DFT results

Within HSE06, Li replacing Zn in tetragonal Mg6CdZnO8 (P4/mmm) is found to have a charge-state transition level (0/1-) referenced to the VBM of 0.04 eV and a charge-state transition level (0/1-) under the CBM of 2.92 eV.

hexagonal close-packed Zn was studied in r2SCAN, where its C66 equals 75.4 GPa. In experiments on it, the C66 is 63.6 GPa (hcp, 295 K).

Cl replacing S (site 1 of 4) in triclinic SnMoS2Se2 (P1) (1/12 substitution) was studied in r²SCAN+rVV10, where its lattice parameter a equals 3.384 Å, its lattice parameter b equals 6.432 Å, its unit-cell edge length c equals 12.81 Å, its ⟨d_NN⟩ (dopant site, 3-fold coordination) equals 2.872 Å and its relative variation of the volume per atom equals -0.277 %.

Rb3NaCu2Cl8 (C2/m) was studied in r²SCAN+rVV10, where its computed E_g^dir equals 0.42 eV.